According to r2SCAN+rVV10, C24H24O18Yb2 (space group P-1) has an E above hull of 126 meV per atom, an atomisation energy per atom of 5.18 eV atom⁻¹, a mass density of 2.38 g/cm^3 and a ΔHf (incl. SOC) of -0.815 eV atom⁻¹.